DFT results

[HSE06+D3] zircon-type ZrSiO4 (remark: of the electrons alone, at long wavelengths): refractive index = 1.92, birefringence = 0.0515 [experiment: refractive index 1.95 (zircon, average value), size of the birefringence 0.055 (zircon, at 589 nm)]